First-principles data

| compound | space group | functional | nearest-neighbour C–H distance [Å] | nearest-neighbour C–O distance [Å] | C–C nearest-neighbor distance [Å] | nearest-neighbour O–S distance [Å] |
|---|---|---|---|---|---|---|
| triclinic C₁₄H₁₂O₈S | P1̄, #2 | r2SCAN+rVV10 | 1.08 | 1.21 | 1.39 | 1.45 |